L12 Pd₃Pt, element: Pt | r2SCAN, with a core hole | mean EB(Pt 4f7/2) with the core hole included 70.71 eV | site-to-site spread in Pt 4f7/2 binding energy (max − min) 0.00 eV